[GGA-PBEsol] Co6Fe3Y2Lu (R-3m) (remark: doubtful: the cell and its end members may not have kept one structure): mixing energy relative to LuY2Fe9 and LuY2Co9 in the R-3m structure = -30.71 meV per atom